Simulation summary

Within MACE-MPA-0 (machine-learned potential), SnGe2O4 in No. 26 is found to have an energy of formation of -1.55 eV per atom. Within DFT-PBEsol, Zr2PtGe2 in No. 127 is found to have an energy of formation of -0.91 eV per atom. Within DFT (r2SCAN), Ti2V2Al3 in No. 65 is found to have an energy of formation of -0.32 eV per atom. Sn6Se2TeS3 in No. 5 was studied in r²SCAN+SOC, where its energy of formation equals -0.36 eV per atom. fcc In was studied in r²SCAN+rVV10, where its energy of formation equals 0.00 eV per atom. Within DFT-PBEsol, Mg4CeNdSi4 in No. 139 is found to have an energy of formation of -0.44 eV per atom. LaAgAuIn in F-43m was studied in DFT (r2SCAN), where its energy of formation equals -0.59 eV per atom. La2AgSi3 in No. 69 was studied in DFT (r2SCAN), where its energy of formation equals -0.74 eV per atom. Within DFT (LDA), RhAs in Pnma is found to have an energy of formation of -0.51 eV per atom. Within DFT (r2SCAN), K5As3O10 in No. 19 is found to have an energy of formation of -1.80 eV per atom. TaZnAl2 in No. 123 was studied in rev-vdW-DF2, where its energy of formation equals -0.16 eV per atom. Within DFT (r2SCAN), CoInUS3 in No. 63 is found to have an energy of formation of -1.06 eV per atom. Within HSE06+D3, GaMo4S8 in No. 216 is found to have an energy of formation of -0.92 eV per atom. Within MS2, CsInSe2 in I-4m2 (remark: doubtful: it includes the strain energy of another functional's geometry) is found to have an energy of formation of -0.96 eV per atom. CsPt(SO4)2 in P-1 was studied in DFT (r2SCAN), where its energy of formation equals -1.35 eV per atom. Within DFT (r2SCAN), RuSiP3O11 in No. 167 is found to have an energy of formation of -2.21 eV per atom.